CrSe (I-4m2); r2SCAN; net moment per formula unit 0.00 μB
RhMnSe₄ (No. 2); r²SCAN+rVV10 (remark: another spin order may be lower); total spin moment per formula unit 2.74 μB
Cr₃Ta₈O₂₄ (No. 25); r²SCAN+U; net moment per formula unit 2.97 μB
Ba₃RuO₅ (No. 12); r2SCAN (remark: the magnetic order is undecided); net magnetic moment 2.00 μB/formula unit